DFT results

TaAgO3 [C2/m, no. 12], ε_biax = +1.6% in the (010) plane, all other strains zero by DFT-r2SCAN => mean NN distance 1.972 Å, shortest bond length from O to its first coordination sphere 1.812 Å, maximum distance from O to its first-shell neighbors 2.256 Å